{"compound": "Cu₆AuGe", "space_group": "#187", "method": "r2SCAN", "4p orbital population per Ge atom (occupied states)": 3.4, "mean energy of the filled germanium 4p states measured from the Fermi level [eV]": -4.22}
{"compound": "MnCu5Au4", "space_group": "C2/m", "method": "r2SCAN", "3d orbital population per Mn atom (occupied states)": 5.5, "mean energy of the filled manganese 3d states measured from the Fermi level [eV]": -3.52, "3d orbital population per Cu atom (occupied states)": 9.8, "mean energy of the filled copper 3d states measured from the Fermi level [eV]": -2.69, "5d orbital population per Au atom (occupied states)": 9.7, "mean energy of the filled gold 5d states measured from the Fermi level [eV]": -5.10}
{"compound": "VFeNiAl", "space_group": "#216", "method": "r2SCAN", "3p orbital population per Al atom (occupied states)": 2.7, "mean energy of the filled aluminum 3p states measured from the Fermi level [eV]": -3.60}
{"compound": "Y₅AgGa₄", "space_group": "#123", "method": "r2SCAN", "4p orbital population per Ga atom (occupied states)": 2.2, "mean energy of the filled gallium 4p states measured from the Fermi level [eV]": -2.13}
{"compound": "ZrMn₃Rh₄", "space_group": "#229", "method": "r2SCAN", "4d orbital population per Zr atom (occupied states)": 3.0, "mean energy of the filled zirconium 4d states measured from the Fermi level [eV]": -3.26, "3d orbital population per Mn atom (occupied states)": 5.5, "mean energy of the filled manganese 3d states measured from the Fermi level [eV]": -2.63, "4d orbital population per Rh atom (occupied states)": 8.4, "mean energy of the filled rhodium 4d states measured from the Fermi level [eV]": -2.55}
{"compound": "K₄OBr₂", "space_group": "#139", "method": "r²SCAN+rVV10", "3p orbital population per K atom (occupied states)": 6.0, "occupied K 3p band centre relative to the VBM [eV]": -14.21, "2p orbital population per O atom (occupied states)": 5.4, "occupied O 2p band centre relative to the VBM [eV]": -0.54, "4p orbital population per Br atom (occupied states)": 5.7, "occupied Br 4p band centre relative to the VBM [eV]": -4.00}
{"compound": "Hf₄AuZnN₂", "space_group": "#187", "method": "r2SCAN", "5d orbital population per Hf atom (occupied states)": 2.8, "mean energy of the filled hafnium 5d states measured from the Fermi level [eV]": -2.89, "5d orbital population per Au atom (occupied states)": 9.5, "mean energy of the filled gold 5d states measured from the Fermi level [eV]": -4.84, "3d orbital population per Zn atom (occupied states)": 9.9, "mean energy of the filled zinc 3d states measured from the Fermi level [eV]": -6.96}
{"compound": "Sc₅MgAg₆", "space_group": "#71", "method": "r2SCAN", "3d orbital population per Sc atom (occupied states)": 1.9, "mean energy of the filled scandium 3d states measured from the Fermi level [eV]": -1.76, "4d orbital population per Ag atom (occupied states)": 9.7, "mean energy of the filled silver 4d states measured from the Fermi level [eV]": -5.35}
{"compound": "CaBi₂SnO₈", "space_group": "#65", "method": "r2SCAN", "6s orbital population per Bi atom (occupied states)": 1.0, "occupied Bi 6s band centre relative to the VBM [eV]": -9.01, "6p orbital population per Bi atom (occupied states)": 1.1, "occupied Bi 6p band centre relative to the VBM [eV]": -3.96, "5s orbital population per Sn atom (occupied states)": 0.7, "occupied Sn 5s band centre relative to the VBM [eV]": -6.44}
{"compound": "SrLaSi3", "space_group": "Cmcm", "method": "r2SCAN", "5d orbital population per La atom (occupied states)": 2.3, "mean energy of the filled lanthanum 5d states measured from the Fermi level [eV]": -2.44, "4f orbital population per La atom (occupied states)": 0.2, "mean energy of the filled lanthanum 4f states measured from the Fermi level [eV]": -1.32, "3p orbital population per Si atom (occupied states)": 3.0, "mean energy of the filled silicon 3p states measured from the Fermi level [eV]": -3.53}
{"compound": "Rh₂TiGa", "space_group": "#225", "method": "r2SCAN", "4d orbital population per Rh atom (occupied states)": 8.3, "mean energy of the filled rhodium 4d states measured from the Fermi level [eV]": -3.56, "3d orbital population per Ti atom (occupied states)": 2.7, "mean energy of the filled titanium 3d states measured from the Fermi level [eV]": -3.25, "4s orbital population per Ga atom (occupied states)": 1.2, "mean energy of the filled gallium 4s states measured from the Fermi level [eV]": -8.04}
{"compound": "C9H6O3OsTe", "space_group": "P21/c", "method": "r²SCAN+rVV10", "5d orbital population per Os atom (occupied states)": 6.9, "occupied Os 5d band centre relative to the VBM [eV]": -2.91, "1s orbital population per H atom (occupied states)": 0.8, "occupied H 1s band centre relative to the VBM [eV]": -4.69, "2p orbital population per C atom (occupied states)": 2.7, "occupied C 2p band centre relative to the VBM [eV]": -4.81}
{"compound": "La4RuSn8", "space_group": "Pmm2", "method": "r2SCAN", "5d orbital population per La atom (occupied states)": 2.2, "mean energy of the filled lanthanum 5d states measured from the Fermi level [eV]": -1.91, "4f orbital population per La atom (occupied states)": 0.1, "mean energy of the filled lanthanum 4f states measured from the Fermi level [eV]": -1.25, "4d orbital population per Ru atom (occupied states)": 7.6, "mean energy of the filled ruthenium 4d states measured from the Fermi level [eV]": -1.98}
{"compound": "Y₃Ag₄InS₈", "space_group": "#166", "method": "r²SCAN+rVV10", "3p orbital population per S atom (occupied states)": 4.8, "occupied S 3p band centre relative to the VBM [eV]": -2.70}
{"compound": "Sr₂PbPtO₆", "space_group": "#14", "method": "r2SCAN", "2p orbital population per O atom (occupied states)": 5.0, "occupied O 2p band centre relative to the VBM [eV]": -2.83}
{"compound": "Ti₃Sn₇O₂₀", "space_group": "#65", "method": "r2SCAN", "2p orbital population per O atom (occupied states)": 5.0, "occupied O 2p band centre relative to the VBM [eV]": -2.59}
{"compound": "Bi₄GeSe₇", "space_group": "#164", "method": "r²SCAN+rVV10", "6s orbital population per Bi atom (occupied states)": 2.0, "occupied Bi 6s band centre relative to the VBM [eV]": -10.53, "6p orbital population per Bi atom (occupied states)": 2.4, "4s orbital population per Ge atom (occupied states)": 1.9, "occupied Ge 4s band centre relative to the VBM [eV]": -6.77, "4p orbital population per Ge atom (occupied states)": 1.9}
{"compound": "La2Ni3AuAs4", "space_group": "P-4m2", "method": "r2SCAN", "5d orbital population per La atom (occupied states)": 2.2, "4f orbital population per La atom (occupied states)": 0.2, "mean energy of the filled lanthanum 4f states measured from the Fermi level [eV]": -2.02, "3d orbital population per Ni atom (occupied states)": 8.9, "mean energy of the filled nickel 3d states measured from the Fermi level [eV]": -2.04, "5d orbital population per Au atom (occupied states)": 9.5}
{"compound": "Cr2GaC", "space_group": "R3m", "method": "r2SCAN", "2p orbital population per C atom (occupied states)": 3.2, "mean energy of the filled carbon 2p states measured from the Fermi level [eV]": -4.86}
{"compound": "Sc₂Zr₅O₁₃", "space_group": "#146", "method": "r2SCAN", "3d orbital population per Sc atom (occupied states)": 1.1, "occupied Sc 3d band centre relative to the VBM [eV]": -2.56, "4d orbital population per Zr atom (occupied states)": 1.7, "occupied Zr 4d band centre relative to the VBM [eV]": -3.31, "2p orbital population per O atom (occupied states)": 4.9, "occupied O 2p band centre relative to the VBM [eV]": -2.20}
{"compound": "MgRuIr₂Ga₄", "space_group": "#166", "method": "r2SCAN", "4d orbital population per Ru atom (occupied states)": 7.6, "mean energy of the filled ruthenium 4d states measured from the Fermi level [eV]": -2.28, "5d orbital population per Ir atom (occupied states)": 8.2, "mean energy of the filled iridium 5d states measured from the Fermi level [eV]": -2.95, "4s orbital population per Ga atom (occupied states)": 1.1, "mean energy of the filled gallium 4s states measured from the Fermi level [eV]": -7.75}
{"compound": "Ni₃Te₄Se₂", "space_group": "#12", "method": "r2SCAN", "4p orbital population per Se atom (occupied states)": 4.5, "mean energy of the filled selenium 4p states measured from the Fermi level [eV]": -3.62}
{"compound": "C₈H₈ClNO₂", "space_group": "#4", "method": "r²SCAN+rVV10", "2p orbital population per C atom (occupied states)": 2.6, "occupied C 2p band centre relative to the VBM [eV]": -5.63, "1s orbital population per H atom (occupied states)": 0.6, "occupied H 1s band centre relative to the VBM [eV]": -6.49, "2p orbital population per O atom (occupied states)": 4.4, "occupied O 2p band centre relative to the VBM [eV]": -4.70}
{"compound": "RuAgP", "space_group": "#129", "method": "r2SCAN", "4d orbital population per Ru atom (occupied states)": 7.5, "mean energy of the filled ruthenium 4d states measured from the Fermi level [eV]": -2.89, "4d orbital population per Ag atom (occupied states)": 9.8, "mean energy of the filled silver 4d states measured from the Fermi level [eV]": -4.83, "3p orbital population per P atom (occupied states)": 3.5, "mean energy of the filled phosphorus 3p states measured from the Fermi level [eV]": -4.92}